Q: What does PET-OMat-S (machine-learned potential) give for Al<sub>2</sub>Ga<sub>3</sub>In<sub>3</sub>As<sub>8</sub> [Pm, No. 6]?
A: The unit-cell volume is 412.9 Å³ and the number of formula units Z is 1.

Task: estimate the DFT-r2SCAN result for HgSrO<sub>2</sub> [R-3m, No. 166].
Answer: unit-cell volume (hexagonal axes) 242.6 Å³ and number of formula units Z 3

Task: estimate the DFT-PBEsol result for Ti2C [Pnma].
Answer: unit-cell volume 154.4 Å³, number of formula units Z 4 and volume per atom 12.87 Å³

Task: estimate the DFT-HSE06 result for FeMn<sub>3</sub>Hf<sub>2</sub> [R-3m, No. 166] (remark: doubtful).
Answer: unit-cell volume (hexagonal axes, Z = 3) 311.7 Å³